Calculated properties

AuGaSSe (P3m1) was studied in rev-vdW-DF2, where its E_f equals -0.13 eV per atom. LaMg₃Sb₃ (R-3) (300 K) was studied in r2SCAN+rVV10, where its κL along a in a single 100 nm grain equals 1.8 W/(m·K), its lattice thermal conductivity κL of an individual 100 nm crystallite along the b axis equals 1.8 W/(m·K) and its intragrain lattice thermal conductivity along c for a grain size of 100 nm equals 2.3 W/(m·K). Within r2SCAN meta-GGA, BaSr₁₄Mg (Amm2) is found to have a bulk modulus B0 of 12 GPa. Within AMSET without the carriers' screening of phonons (r2SCAN's bands fitted to HSE06's, with spin-orbit coupling), Bi₂GeTe₄ (R-3m) is found to have an electron mobility at 600 K (AMSET) of 130 cm²/(V s), a (S²σ)_max (n-type, T = 600 K, AMSET) of 10.6 μW/(cm K²), an AMSET-predicted Seebeck coefficient α at 600 K for 10¹⁹ cm⁻³ electron doping of -129 uV/K, a zT_max (n-type, 600 K, assumed κ_lat) of 0.29, an AMSET electron mobility along the second-best axis at 600 K of 185 cm²/(V s) and an intrinsic electron–polar-phonon scattering rate at 600 K of 72.2 per ps. Within r2SCAN+rVV10, F-43m ZnS(110) grown on Pnma LaGaO₃(001) is found to have a work of separation W_sep of 1.25 J/m^2, a shortest film–substrate distance of 2.01 angstrom and an interfacial dipole energy of 1.16 eV. Within HSE06 with spin–orbit coupling, positive charge carriers (holes) in half-Heusler LuNiBi (F-43m) is found to have a thermopower at room temperature for a doping level of 1e+18 cm⁻³ of 23 uV/K, a thermopower at room temperature for a doping level of 1e+19 cm⁻³ of 144 uV/K and a thermopower at room temperature for a doping level of 1e+20 cm⁻³ of 65 uV/K. Cr₃GaCN (P-3m1) was studied in r2SCAN meta-GGA, where its maximum sphere-projected spin moment equals 2.32 Bohr magnetons. CuAu-I ordered In₀.₅Ga₀.₅As was studied in r2SCAN meta-GGA, where its r2SCAN high-frequency relative permittivity equals 12.21. Within r2SCAN meta-GGA, MgZrZn11 (C2/m) is found to have an ε2 at 3 eV excluding the intraband (Drude) term of 27 and an ε2 at 5 eV excluding the intraband (Drude) term of 4.6. Na₃GdBr₆ (P2₁/c) was studied in r2SCAN+rVV10, where its magnetisation μ0M equals 0.28 T. Ti3MnC4 (Cmmm) was studied in r2SCAN meta-GGA, where its maximum local magnetic moment equals 2.38 Bohr magnetons, its magnetisation μ0M equals 0.00 T, its abs((N_↑ − N_↓)/(N_↑ + N_↓)) at EF equals 0.00 % and its energy change from FM to the most stable non-FM ordering equals -26 meV per magnetic atom. Dy₄RhIn (F-43m) was studied in r2SCAN meta-GGA, where its reflectance trough wavelength equals 630 nm and its reflectance at the dip equals 45 %. Within r2SCAN meta-GGA, FeCo₆Ga₃ (R3m) is found to have an E_f of -0.17 eV per atom. Within MACE-MPA-0 (machine-learned potential), α-PbO2 (Pbcn) (-2.4% uniaxial strain along [100]) is found to have an elastic strain energy of 1.888 meV per atom and a uniaxial normal stress (compression negative) of -1.683 GPa. Sr₅Zr₃F₂₂ (P2₁2₁2) was studied in r2SCAN meta-GGA, where its bulk modulus B0 equals 79 GPa. N-type conduction in La₂ZnPdO₆ (P2₁/c) was studied in r2SCAN with spin–orbit coupling, where its thermopower at 600 K for a doping level of 1e+18 cm⁻³ equals -718 uV/K, its thermopower at 600 K for a doping level of 1e+19 cm⁻³ equals -519 uV/K, its thermopower at 600 K for a doping level of 1e+20 cm⁻³ equals -323 uV/K and its thermopower at 600 K for a doping level of 1e+21 cm⁻³ equals -141 uV/K.